{"formula": "InGaSb2", "sg": "P3m1", "xc": "PET-OMat-S (machine-learned potential)", "conventional cell volume [Å³]": 133.4, "number of atoms in the cell": 4, "volume per atom [Å³]": 33.36}